Calculated properties

[PBEsol] Zr3IrCoNiAl3 (P-6): unit-cell volume (Z = 1) = 143.6 Å³
[Stillinger-Weber (force field)] ZnCd₂Se₃ (Cc): unit-cell volume (Z = 4) = 622.8 Å³
[PET-MAD-S 1.6 (machine-learned potential)] Ag (Im3̄m): unit-cell volume (2 atoms) = 35.10 Å³
[r²SCAN] ZrBi₂O₅ (Pnma): unit-cell volume = 427.5 Å³, number of formula units Z = 4